HSE06 predicts that cubic FeSrO<sub>3</sub> has a mean atomic volume of 11 Å^3/atom.

PBEsol gives the (100) surface plane of orthorhombic Bi<sub>2</sub>Ca<sub>3</sub>NaH (Immm) (9.2 Å thick) a surface ionization energy of 2.8 eV.

HSE06 predicts that monoclinic InMg<sub>2</sub>LiS<sub>4</sub> (P2/m) has a theoretical band gap E<sub>g</sub> of 1.2 eV.

r2SCAN+rVV10 gives melt-quenched amorphous Ge<sub>38</sub>Te<sub>24</sub>S<sub>38</sub> (at.%) (remark: a learned potential made the glass) an optical relative permittivity ε<sub>opt</sub> of 9.04 and an ε(0) of 15.0.

r2SCAN gives monoclinic Al<sub>4</sub>GaBP<sub>6</sub> (Cm) (+2% uniaxial strain parallel to [010]) an effective mass of electrons of 0.37 m_e.

r2SCAN + spin-orbit coupling predicts that YMnCuGe2 (I-4m2) has a MAE per unit volume of -0.29 MJ/m³, a MAE of -0.16 meV per magnetic atom and a spin magnetization μ₀M of 0.49 T.

r2SCAN+rVV10 with HSE06 band edges predicts that I4/mmm Ba2ZnN2(110) on F-43m CdS(110), fit 2 has a ΔE<sub>v</sub> (film relative to the substrate) of 1.33 eV and a ΔE<sub>c</sub> (film relative to the substrate) of 0.403 eV.

r2SCAN+U gives monoclinic Fe<sub>4</sub>O<sub>5</sub>F<sub>3</sub> (Pc) an E<sub>hull</sub> of 71 meV atom⁻¹ and a ρ of 4.67 g/cm^3.

r2SCAN gives rhombohedral AuZnO<sub>2</sub> (R-3m) a fraction of daylight transmitted by a 10-nm-thick film of 85 %, a width of the hyperbolic frequency range of 0.00 eV and an average interband contribution to Im(ε) in the 800–2500 nm range of 4.3.

r2SCAN predicts that trigonal IrCoSb<sub>2</sub> (P-3m1) has a ρλ along the worst axis of 16.1 ×10⁻¹⁶ Ω m².

r2SCAN predicts that LaCoGe (P4/nmm) has a mean formation energy of a set of vacancies of 1.52 eV.

r2SCAN predicts that the (10-10) surface of Ga3AlN4 (P63mc) has a surface ionization energy of 5.9 eV.

PBEsol+D3(BJ) gives monoclinic HgN<sub>6</sub> (P2<sub>1</sub>/c) (+1.5% equibiaxial strain in (100)) an effective mass of electrons of 4.93 m_e.

DD-r2SCANH with spin-orbit coupling gives orthorhombic Pb<sub>2</sub>SiS<sub>4</sub> (Fddd) an E<sub>g</sub>^dir − E<sub>g</sub> (DD-r2SCANH) of 0.00 eV.

r2SCAN predicts that the (100) surface plane of cubic Sn<sub>7</sub>Ru<sub>3</sub> (Im-3m) (terminated by half a layer of Sn, with RuSn<sub>4</sub> beneath) has an azimuthally averaged tensile surface stress of -0.9 N/m.

r2SCAN+rVV10 shifted to the HSE06 gap gives tetragonal Al<sub>2</sub>TeSe<sub>4</sub> (I4/m) a n(0) of 2.86, an optical dielectric constant of 8.18, an index of refraction at 589 nm of 3.24, a long-wavelength birefringence of 0.682, a birefringence at 589 nm of 1.043 and a threshold energy for direct absorption of 1 per micrometer of 2.58 eV.

r2SCAN gives the O-Sn pair (OP–SnIn) in zinc-blende InP a metastable charge-state transition level (1+/2+) referenced to the VBM of 0.22 eV and a metastable charge-state transition level (0/1+) referenced to the VBM of 0.21 eV.

HSE06 gives monoclinic Cr<sub>2</sub>PO<sub>4</sub>I (P2<sub>1</sub>/c) a magnitude of the largest Cr magnetic moment within atomic spheres of 3.12 μ_B.

r2SCAN with HSE06 band edges predicts that the O vacancy (VO) in monoclinic Ba<sub>3</sub>Bi<sub>2</sub>P<sub>4</sub>O<sub>16</sub> (C2/c) (Wyckoff position 8f (0.07, 0.32, 0.4), at the chemical potential limit most favorable to the defect) (remark: further charges may be stable) has a formation energy in the +2 charge state with the Fermi level at the valence band maximum of -4.07 eV, a formation energy in the +1 charge state with the Fermi level at the valence band maximum of -0.38 eV and a formation energy in the 0 charge state with the Fermi level at the valence band maximum of 2.10 eV.

r2SCAN+rVV10 with HSE06 band edges predicts that a MgF<sub>2</sub> (100)/orthorhombic perovskite BaTiO<sub>3</sub> (100) stack has a ΔE<sub>v</sub> (film relative to the substrate) of -3.44 eV and a ΔE<sub>c</sub> (film relative to the substrate) of 2.68 eV.

r2SCAN+rVV10 predicts that the Au (110)/BeO (10-10) interface (remark: this method failed a lab check: work of separation) has a work per unit area to separate the interface into two free surfaces of 0.718 J/m².

r2SCAN predicts that trigonal Zn<sub>2</sub>Au<sub>2</sub>AgBa (P-3m1) has a n(Ba 5p) per atom summed over filled states of 6.0, a mean energy of the filled barium 5p states measured from the Fermi level of -13.85 eV, a n(Ag 4d) per atom summed over filled states of 9.9, a mean energy of the filled silver 4d states measured from the Fermi level of -4.88 eV, a n(Au 5d) per atom summed over filled states of 9.8 and a mean energy of the filled gold 5d states measured from the Fermi level of -4.79 eV.

r2SCAN gives cubic Li<sub>4</sub>Be<sub>3</sub>P<sub>3</sub>O<sub>12</sub>Br (P-43n) a most intense Raman peak of 1008 cm^-1, a strongest Raman peak area as % of total spectral area of 49, a Raman scattering efficiency of the most intense mode of 31 ×10⁻⁹ per cm per sr, a total Raman scattering efficiency S of 63 ×10⁻⁹ per cm per sr and a directionally averaged high-frequency permittivity of 2.47.

r2SCAN predicts that monoclinic AuRbKBr<sub>3</sub>Cl (Pm) has a formation enthalpy of -1.4 eV per atom.